HgGa2O4 (space group Fd-3m)
functional: HSEsol
magnetic moment per formula unit: 0.00 μB

Mn2NiO8 (space group P-3, No. 147)
functional: LDA
magnetic moment per formula unit: 2.00 μB

Li2CaHfO4 (space group I-4m2, No. 119)
functional: r2SCAN
magnetic moment per formula unit: 0.00 μB

rocksalt TaC
functional: r2SCAN+rVV10
magnetic moment per formula unit: 0.00 μB